Calculated properties

tetragonal Sr4As2O(001) deposited on cubic Si(100) by r2SCAN+rVV10 → work of separation 1.21 J/m², shortest interatomic distance across the interface 2.37 Å, interface dipole -1.93 eV
Heusler Co2FeGa(110) deposited on hexagonal WC(10-11), fit 3 by r2SCAN+rVV10 → work of separation 4.09 J/m², shortest interatomic distance across the interface 2.13 Å, ΔΦ (Co2FeGa relative to WC) 0.507 eV
Pd(111)/Zr-terminated SrZrO3(101) by r2SCAN+rVV10 (remark: this method failed a lab check: a work of adhesion's change between two substrates) → work of separation 1.42 J/m², work of adhesion (capped at twice the metal surface energy) 1.42 J/m², Young's contact angle 104 degrees
bcc W(100) deposited on tetragonal Ti4O5(001) by r2SCAN+rVV10 → work of separation 3.36 J/m², shortest interatomic distance across the interface 2.08 Å